DFT results

## rhombohedral Li2MgMn3O8 (lithium magnesium manganese oxide) in #166
PET-OMat-S (machine-learned potential) results
unit cell volume (hexagonal axes, 42 atoms): 431.9 Å³

## CoAg6Cu5 in Immm
PET-OMat-S (machine-learned potential) results
volume of the conventional unit cell (Z = 2): 354.8 Å³

## tetragonal VCoGe (vanadium cobalt germanide) in #131
PET-OMat-S (machine-learned potential) results
conventional cell volume (Z = 2): 85.36 Å³

## tetragonal TiW3Co8 intermetallic in #115
PBEsol results
unit cell volume: 139.6 Å³
number of formula units Z: 1
volume per atom: 11.63 Å³

## orthorhombic As4SbTaZn2 in #25
PBEsol results
unit cell volume: 197.9 Å³
number of atoms in the cell: 8

## tetragonal Ca4MgAg3 intermetallic in #123
r2SCAN results
unit cell volume: 210.9 Å³
number of formula units Z: 1

## trigonal MgSb2SnTeZn in #156
r2SCAN+rVV10 results
cell volume V (6 atoms): 191.9 Å³

## tetragonal Mg4LaSi3 (magnesium lanthanum silicide) in #123
PET-MAD-S 1.6 (machine-learned potential) results
conventional cell volume (Z = 1): 170.2 Å³